Computed values

r2SCAN run on BaZnAsF (P4/nmm) finished: conventional cell volume = 171.4 Å³, number of formula units Z = 2
PBE run on LaFe2Al2B (P4/mmm) finished: unit cell volume (6 atoms) = 91.62 Å³, volume per atom = 15.27 Å³
r²SCAN+rVV10 run on Nb2NiRu (P4/mmm) finished: conventional cell volume = 59.05 Å³, number of formula units Z = 1
LDA run on AuSnBi (F-43m) finished: volume of the unit cell (12 atoms) = 310.3 Å³, volume per atom = 25.85 Å³
r2SCAN run on OSrTeZn (R3m) finished: unit-cell volume (hexagonal axes, Z = 3) = 281.4 Å³
r2SCAN run on S3W (Pm-3m) finished: conventional cell volume (4 atoms) = 101.3 Å³
r2SCAN run on LiTiW3Si8N16 (P63/mmc) finished: unit cell volume (58 atoms) = 607.3 Å³
HISS run on Rh6Al6SiGe2 (R-3) finished: unit-cell volume (hexagonal axes, Z = 3) = 668.7 Å³, volume per atom = 14.86 Å³
r²SCAN+rVV10 run on Pt2Pb5 (R-3m) finished: unit-cell volume (hexagonal axes) = 555.2 Å³, number of formula units Z = 3
r²SCANh run on HfO4Ti (P-1) finished: volume of the conventional unit cell (12 atoms) = 129.2 Å³, volume per atom = 10.77 Å³
vdW-DF-C09 run on Mo (Im-3m) finished: cell volume V = 30.90 Å³, number of atoms in the cell = 2
PBEsol run on Pb3Sb (Pm) finished: conventional cell volume = 117.9 Å³, number of formula units Z = 1, volume per atom = 29.48 Å³
vdW-DF3-opt2 run on Al2Ba3Pt4 (P-62m) finished: cell volume V (Z = 1) = 234.1 Å³
r2SCAN run on PdSiSr (P213) finished: unit cell volume = 278.0 Å³, number of atoms in the cell = 12
PET-MAD-S 1.6 (machine-learned potential) run on Si3Ti3W2 (P63/mcm) finished: volume of the conventional unit cell = 241.5 Å³, number of atoms in the cell = 16
r²SCAN+rVV10 run on H4MgNiSr (P213) finished: cell volume V (28 atoms) = 320.6 Å³